| Compound | Symmetry | Method | Mass per unit volume [g/cm^3] | E_compound − E_competing phases [meV per atom] | Cohesive energy [eV/atom] |
|---|---|---|---|---|---|
| orthorhombic F4 Rb1 Ru1 | #38 | DFT (r2SCAN) | 4.39 | 84 | 4.05 |
| CuInSiS4 | I-4 | DFT (r2SCAN) | 3.64 | -7 | 3.95 |